Calculated properties

Pb3V2O8 [R-3m]
functional: r²SCAN
energy above hull: 22 meV/atom
cohesive energy: 5.17 eV/atom
density: 7.49 g/cm³
formation energy with spin-orbit coupling: -1.971 eV/atom
measured: Pb3V2O8 (P21/c): formation enthalpy = -2374 kJ/mol, or -1.893 eV/atom (298 K)

TiSiO<sub>4</sub> [F-43m]
functional: r²SCAN
energy above hull: 85 meV/atom
cohesive energy: 6.54 eV/atom
density: 1.89 g/cm³

scheelite-type LaAsO<sub>4</sub>
functional: r²SCAN
energy above hull: 8 meV/atom
cohesive energy: 5.63 eV/atom
density: 5.77 g/cm³

Ga<sub>4</sub>HgP<sub>4</sub>Se [R3m]
functional: r²SCAN
energy above hull: 29 meV/atom
cohesive energy: 3.23 eV/atom
density: 5.23 g/cm³
formation energy with spin-orbit coupling: -0.451 eV/atom

BaFeSe<sub>2</sub>O<sub>8</sub> [P-1]
functional: r²SCAN+U
energy above hull: 66 meV/atom
density: 4.75 g/cm³

CaAgNa<sub>2</sub>F<sub>6</sub> [P1]
functional: r²SCAN
energy above hull: 66 meV/atom
cohesive energy: 4.04 eV/atom
density: 3.53 g/cm³

Bi<sub>2</sub>V<sub>3</sub>P<sub>6</sub>O<sub>24</sub> [P1]
functional: r²SCAN+U
energy above hull: 68 meV/atom
density: 4.14 g/cm³
formation energy with spin-orbit coupling: -2.275 eV/atom

C<sub>13</sub>H<sub>15</sub>NO<sub>4</sub> [P-1]
functional: r²SCAN+rVV10
energy above hull: 271 meV/atom
cohesive energy: 4.79 eV/atom
density: 1.43 g/cm³